Simulation summary

AlLiSi2O6 (#21); LDA; unit cell volume 260.6 Å³; number of atoms in the cell 20
CoNiSi (#62); PET-OMat-S (machine-learned potential); unit cell volume (12 atoms) 129.2 Å³; volume per atom 10.76 Å³
1T-SiTe2 (#164); r2SCAN+rVV10; cell volume V (Z = 1) 83.73 Å³
WN (#186); PBEsol; volume of the unit cell 160.0 Å³; number of atoms in the cell 16
ZnRuY2 (#123); LDA; volume of the unit cell (4 atoms) 78.72 Å³
Ge2SSe (P21/c); rev-vdW-DF2; cell volume V (16 atoms) 355.7 Å³; volume per atom 22.23 Å³
NbVO4 (P-421m); r2SCAN+rVV10; cell volume V (12 atoms) 131.0 Å³
Al3Ru4Ti (#123); MS2; cell volume 107.8 Å³; number of formula units Z 1
AlCu3Ca2Ge4 (#115); r2SCAN; unit-cell volume (10 atoms) 176.7 Å³; volume per atom 17.67 Å³
In3NAs2 (I-4m2); PBE; volume of the conventional unit cell 292.4 Å³; number of atoms in the cell 12
ZrPtNiCu (Pmmm); PBEsol; conventional cell volume 57.30 Å³; number of formula units Z 1
Hf3Te4 (#166); PBE+D3(BJ); conventional cell volume (hexagonal axes, 21 atoms) 563.7 Å³
MgBaN4 (#5); PBEsol; unit cell volume 180.4 Å³; number of atoms in the cell 12
alpha-NiS; r2SCAN; unit-cell volume (Z = 2) 56.36 Å³
NiPr (#63); B3LYP; conventional cell volume 186.6 Å³; number of formula units Z 4; volume per atom 23.33 Å³
NiPd4Mg5 (#123); MACE-MPA-0 (machine-learned potential) (remark: doubtful: it relaxed to a cell whose proportions differ from the given one's by over 8%); unit cell volume (Z = 1) 157.0 Å³
PrIrSn2 (Immm); r2SCAN; cell volume V (Z = 8) 770.9 Å³
GaIn2LaI6 (#146); r2SCAN+rVV10; volume of the unit cell (hexagonal axes) 1326 Å³; number of atoms in the cell 30
Si4Ge3C (#156); GFN1-xTB (tight binding); cell volume V 159.9 Å³; number of atoms in the cell 8
FeLi4Po3O12 (#3); r2SCAN; cell volume V 237.2 Å³; number of atoms in the cell 20
Ni3PdTi2HfAs4 (#6); MACE-MPA-0 (machine-learned potential); volume of the conventional unit cell 174.4 Å³; number of formula units Z 1
InGaO3 (R32); r2SCAN+D3(BJ)-ATM; unit cell volume (hexagonal axes, 30 atoms) 332.5 Å³
Ba3Cu6SiGe2 (C2/m); HSE06; unit cell volume (24 atoms) 533.7 Å³; volume per atom 22.24 Å³
BeCd2HgSe4 (Pm); PBE; cell volume 211.5 Å³; number of atoms in the cell 8
Mg2In3AlO8 (R-3m); MACE-MPA-0 (machine-learned potential); cell volume V (hexagonal axes) 517.5 Å³; number of formula units Z 3
Y2FeSi2 (Immm); r2SCAN; conventional cell volume 196.3 Å³; number of atoms in the cell 10
AlIr6Cd5 (#71); N12; unit-cell volume 384.7 Å³; number of formula units Z 2
CdHgSeTe (#156); Stillinger-Weber (force field); unit cell volume (8 atoms) 246.6 Å³; volume per atom 30.83 Å³
FeLiPO4 (#62); PET-OMat-S (machine-learned potential) (remark: not the ground state); unit cell volume (28 atoms) 301.5 Å³
GaAg5Ca (#119); LDA; volume of the unit cell 249.5 Å³; number of formula units Z 2
Se7O6F30 (#148); rVV10; unit cell volume (hexagonal axes, Z = 3) 1649 Å³
CuGe4 (#152); PET-OMat-S (machine-learned potential); conventional cell volume 277.0 Å³; number of formula units Z 3